First-principles data

We ran r2SCAN+rVV10 on monoclinic Rb₂SiTe₂Se [C2/m] and found that its energy above hull is 4 meV/atom, its cohesive energy is 3.28 eV/atom, its density is 3.89 g/cm³ and its formation energy with spin-orbit coupling is -0.908 eV/atom.

We ran r²SCAN on cubic Zr₃Ni₂₀B₆ [Fm3̄m] and found that its mean Bader basin volume (Zr) is 11.8 Å³, its mean Bader basin volume (Ni) is 10.9 Å³ and its mean Bader basin volume (B) is 7.5 Å³.

When CoPtRh3Al3 [P4mm] is calculated with GGA-PBEsol, the volume is 13.0 Å³ per atom.

We ran r2SCAN+rVV10 on monoclinic BaGa₂I₄ [C2/m] and found that its energy above hull is 140 meV/atom, its cohesive energy is 2.99 eV/atom, its density is 4.38 g/cm³ and its formation energy with spin-orbit coupling is -0.958 eV/atom.